r2SCAN+rVV10 predicts that La6BiAs5 (space group C2/m, No. 12) has an absorption cross section per unit volume of a small sphere in water from 400 to 700 nm of 10 μm²/μm³ and an absorption cross section per unit volume of a small sphere in water from 700 to 1350 nm of 4.6 μm²/μm³.

r2SCAN gives NiPdZnIn (space group F-43m, No. 216) an absorption cross section per unit volume of a small sphere in water from 400 to 700 nm of 26 μm²/μm³ and an absorption cross section per unit volume of a small sphere in water from 700 to 1350 nm of 6.8 μm²/μm³.

r2SCAN gives TaVMn4 (space group F-43m, No. 216) an absorption cross section per unit volume of a small sphere in water from 400 to 700 nm of 10 μm²/μm³ and an absorption cross section per unit volume of a small sphere in water from 700 to 1350 nm of 3.6 μm²/μm³.

r2SCAN predicts that Y4AgSeS2 (space group P2/m, No. 10) has an absorption cross section per unit volume of a small sphere in water from 400 to 700 nm of 32 μm²/μm³ and an absorption cross section per unit volume of a small sphere in water from 700 to 1350 nm of 8.3 μm²/μm³.

r2SCAN gives Ca2MgAu4Zn3 (space group P-4m2, No. 115) an absorption cross section per unit volume of a small sphere in water from 400 to 700 nm of 25 μm²/μm³ and an absorption cross section per unit volume of a small sphere in water from 700 to 1350 nm of 2.5 μm²/μm³.

r2SCAN predicts that Rh5SnGe (space group P4/mmm, No. 123) has an absorption cross section per unit volume of a small sphere in water from 400 to 700 nm of 13 μm²/μm³ and an absorption cross section per unit volume of a small sphere in water from 700 to 1350 nm of 4.1 μm²/μm³.

r2SCAN gives Sr2NiIr2 (space group Immm) an absorption cross section per unit volume of a small sphere in water from 400 to 700 nm of 15 μm²/μm³ and an absorption cross section per unit volume of a small sphere in water from 700 to 1350 nm of 5.6 μm²/μm³.

r2SCAN predicts that CoGe2 (space group Pnnm, No. 58) has an absorption cross section per unit volume of a small sphere in water from 400 to 700 nm of 7.5 μm²/μm³ and an absorption cross section per unit volume of a small sphere in water from 700 to 1350 nm of 4.0 μm²/μm³.

r2SCAN gives TaMoRh6 (space group P4/mmm, No. 123) an absorption cross section per unit volume of a small sphere in water from 400 to 700 nm of 6.6 μm²/μm³ and an absorption cross section per unit volume of a small sphere in water from 700 to 1350 nm of 2.3 μm²/μm³.

r2SCAN predicts that Ca10Sn6F (space group I-42m, No. 121) has an absorption cross section per unit volume of a small sphere in water from 400 to 700 nm of 16 μm²/μm³ and an absorption cross section per unit volume of a small sphere in water from 700 to 1350 nm of 2.3 μm²/μm³.

r2SCAN gives La3Y2Rh2 (space group C2/m, No. 12) an absorption cross section per unit volume of a small sphere in water from 400 to 700 nm of 18 μm²/μm³ and an absorption cross section per unit volume of a small sphere in water from 700 to 1350 nm of 5.4 μm²/μm³.

r2SCAN predicts that Hf4ZrGa (space group C2/m, No. 12) has an absorption cross section per unit volume of a small sphere in water from 400 to 700 nm of 15 μm²/μm³ and an absorption cross section per unit volume of a small sphere in water from 700 to 1350 nm of 4.1 μm²/μm³.

r2SCAN gives Ru2MnGa (space group P4/mmm, No. 123) an absorption cross section per unit volume of a small sphere in water from 400 to 700 nm of 11 μm²/μm³ and an absorption cross section per unit volume of a small sphere in water from 700 to 1350 nm of 4.8 μm²/μm³.

r2SCAN predicts that Mg6Zn2In (space group Immm) has an absorption cross section per unit volume of a small sphere in water from 400 to 700 nm of 6.7 μm²/μm³ and an absorption cross section per unit volume of a small sphere in water from 700 to 1350 nm of 1.9 μm²/μm³.

r2SCAN predicts that Yb2BeSi3 (space group Fmmm) has an absorption cross section per unit volume of a small sphere in water from 400 to 700 nm of 15 μm²/μm³ and an absorption cross section per unit volume of a small sphere in water from 700 to 1350 nm of 8.4 μm²/μm³.

r2SCAN predicts that CuAu3 (space group Pm-3m) has an absorption cross section per unit volume of a small sphere in water from 400 to 700 nm of 29 μm²/μm³ and an absorption cross section per unit volume of a small sphere in water from 700 to 1350 nm of 1.1 μm²/μm³.